Computed values

When Cd2As2O7 (Fd-3m) is calculated with DFT (r2SCAN), the net moment is 0.00 μB per formula unit.

When TaCo2Ni (I-4m2) is calculated with DFT (PBEsol), the net moment is 1.55 μB per formula unit.

When RbMnF4 (P2) is calculated with DFT (PBE), the net moment is 4.00 μB per formula unit.

When Pb7Br3Cl11 (Pm) is calculated with r2SCAN+rVV10, the net moment is 0.00 μB per formula unit.

When trigonal Sn<sub>2</sub>Sb<sub>2</sub>Te<sub>5</sub> (P-3m1) is calculated with vdW-DF-cx, the net moment is 0.00 μB per formula unit.

When orthorhombic ZrPdZn (Pnma) is calculated with DFT (r2SCAN), the net moment is 0.00 μB per formula unit.

We ran DFT (r2SCAN) on hexagonal Th<sub>5</sub>Ge<sub>3</sub> (P6<sub>3</sub>/mcm) and found that its net moment is 0.00 μB per formula unit.

When tetragonal CuGa<sub>3</sub>P<sub>2</sub>Se<sub>2</sub> (P-4m2) is calculated with DFT (r2SCAN), the net moment is 0.00 μB per formula unit.

When trigonal magnesium chloride (P-3m1) is calculated with DFT (PBE), the net moment is 0.00 μB per formula unit.

We ran r2SCAN+D4 on monoclinic GaTeI<sub>7</sub> (Cm) and found that its net moment is 0.00 μB per formula unit.

When tetragonal CaCoGe (P4/nmm) is calculated with DFT (r2SCAN), the net moment is 0.00 μB per formula unit.

We ran r2SCAN+rVV10 on rhombohedral Tl<sub>3</sub>USb<sub>3</sub>S<sub>8</sub> (R-3m) and found that its net moment is 0.00 μB per formula unit.

We ran DFT (r2SCAN) on orthorhombic Cr<sub>2</sub>Zr<sub>2</sub>GeO<sub>12</sub> (Pbcn) and found that its net moment is 0.00 μB per formula unit.

When orthorhombic CoNi<sub>2</sub>Zn<sub>2</sub>P<sub>2</sub>S<sub>2</sub> (Amm2) is calculated with r2SCAN+rVV10 (remark: the magnetic order is undecided), the net moment is 0.28 μB per formula unit.

We ran DFT (r2SCAN) on AcGaGe (P6/mmm) and found that its net moment is 0.00 μB per formula unit.

We ran DFT (PBEsol) on rhombohedral MnPtBr<sub>6</sub> (R-3) (remark: not the ground state) and found that its net moment is 5.00 μB per formula unit.

We ran DFT (r2SCAN) on La5YGe4 (C2/m) (remark: the magnetic order is undecided) and found that its net moment is 0.00 μB per formula unit.

We ran HSE06+D3 on orthorhombic tellurium dioxide (Pca2<sub>1</sub>) and found that its net moment is 0.00 μB per formula unit.

When tetragonal LaRuGa<sub>3</sub> (I4mm) is calculated with r2SCAN+rVV10, the net moment is 0.00 μB per formula unit.

When cubic perovskite barium ruthenate is calculated with revTPSS, the net moment is 1.93 μB per formula unit.

We ran DFT (r2SCAN) on tetragonal LiZnInP<sub>2</sub> (P-4m2) and found that its net moment is 0.00 μB per formula unit.

When cubic MnIr<sub>7</sub> (Fm-3m) is calculated with DFT (r2SCAN) (remark: not the ground state), the net moment is 3.29 μB per formula unit.

We ran DFT (r2SCAN) on monoclinic Zr<sub>4</sub>GeSb<sub>7</sub> (Pm) and found that its net moment is 0.00 μB per formula unit.

We ran HSE12 on tetragonal MnCo<sub>4</sub> (I4/m) (remark: another spin order may be lower) and found that its net moment is 11.76 μB per formula unit.

We ran DFT (PBEsol) on monoclinic NaSr<sub>6</sub>O<sub>6</sub>(O<sub>2</sub>) (P2<sub>1</sub>/m) (remark: the magnetic order is undecided) and found that its net moment is 1.00 μB per formula unit.

We ran DFT (r2SCAN) on trigonal Ti<sub>2</sub>AgO (P-3m1) and found that its net moment is 0.00 μB per formula unit.

We ran DFT (r2SCAN) on orthorhombic boron oxide (Fdd2) and found that its net moment is 0.00 μB per formula unit.

We ran DFT (r2SCAN) on tetragonal CsBaTa<sub>2</sub>O<sub>6</sub>F (P4/mmm) and found that its net moment is 0.00 μB per formula unit.

We ran hybrid DFT (HSE06) on Na3Lu2Nb3O12 (Ia-3d) and found that its net moment is 0.00 μB per formula unit.

When rhombohedral Mg<sub>2</sub>AlTi<sub>3</sub>S<sub>8</sub> (R-3m) is calculated with DFT (r2SCAN), the net moment is 3.00 μB per formula unit.

When Mg4Cd8Zn4Te15Se (P1) is calculated with HSEsol, the net moment is 0.00 μB per formula unit.

When monoclinic NiSO<sub>4</sub>·H<sub>2</sub>O (C2/c) is calculated with DFT (r2SCAN), the net moment is 2.00 μB per formula unit.